Simulation summary

Calculations on tetragonal Ru2TiGa (space group P4/mmm, No. 123) with r2SCAN yield a N_4d(E_F) of Ru in states/(eV·Ru atom) of 0.72, a N_3d(E_F) of Ti in states/(eV·Ti atom) of 0.56, a N_4s(E_F) of Ga in states/(eV·Ga atom) of 0.014 and a N_4p(E_F) of Ga in states/(eV·Ga atom) of 0.18.